Calculated properties

| Compound | Symmetry | Case | Theory | Remark | Surface electron affinity (EA) [eV] |
|---|---|---|---|---|---|
| ScSe2 | C2/m | (001) surface, 20.9 Å film | LDA | - | 4.84 |
| In5GaP6 | C2 | (100) surface, 18.5 Å film | r2SCAN | - | 3.97 |
| monoclinic YBiO₄ | C2/c | (010) face, terminated by 2 O over Y, from the bulk band edges | HSE06 | - | 6.42 |
| γ-Li₃PS₄ | - | (010) face, terminated by Li₂S₂ over PS, from the bulk band edges | HSE06 | - | 2.83 |
| monoclinic C₆H₈ClCuN₂ | C2/c | (100) face, terminated by H₂Cl over 2 C, from the bulk band edges | r2SCAN+rVV10 | - | 3.99 |
| tetragonal Ba₈ZrTi₇O₂₄ | I4mm | (100) face, terminated by Ba₈O₈ over ZrTi₇O₁₆, from the bulk band edges | r2SCAN | - | 0.81 |
| monoclinic K₂Co(HPO₃)₂·2H₂O | C2/m | (100) face, terminated by H over K, from the bulk band edges | r2SCAN+U | - | 1.10 |
| monoclinic WO₂Cl₂ | Cc | atomically thin sheet, 1-layer slab | HSE06 | - | 5.68 |
| orthorhombic BaMgF₄ | Cmc2₁ | (100) face, terminated by BaMgF₄ over BaMgF₄, from the bulk band edges | HSE06 | - | -0.76 |
| HfSn2S3Se3 | R3 | sheet, 2 layers | rVV10 | doubtful | 5.79 |
| trigonal LaRuSbO₆ | P312 | (112̄0) face, slab thickness = 5.3 Å | N12 | - | 5.35 |
| tetragonal MgSnSb₂ | I4̄2d | (110) face, slab thickness = 9.2 Å | LDA | - | 4.60 |
| tetragonal Zn₅TeSe₄ | I4̄m2 | (001) face, terminated by half a plane of Zn over Te, from the bulk band edges | r2SCAN | - | 3.63 |
| orthorhombic FeSi₂ | - | (001) face, terminated by Fe over 2 Si, from the bulk band edges | HSE06 | - | 3.63 |
| hexagonal Na₃Ba₃As₂Bi | P6̄2m | (101̄0) face, slab thickness = 7.1 Å | HSE06 | - | 1.85 |
| triclinic Nd₄PdO₇ | P1̄ | (31̄0) face, terminated by O over O, Nd₃Pd₂O₅ (out of Nd₆Pd₂O₁₀), Nd, O and O, from the bulk band edges | HSE06 | 4f levels left out | 2.69 |
| CaFe2O4 | Pnma | (101) surface, ending in O (out of FeO) over O, Fe (out of FeO) and Ca, from the bulk band edges | HSE06 | - | 4.48 |
| tetragonal Zr₂Pt₂GaBi | I4̄2d | (001) face, terminated by 2 Pt over Zr₂GaBi, from the bulk band edges | r2SCAN | - | 3.83 |
| triclinic BaRe₂O₈·H₂O | P1̄ | (010) face, terminated by half a plane of O₂H₄ over O, from the bulk band edges | r2SCAN | - | 3.69 |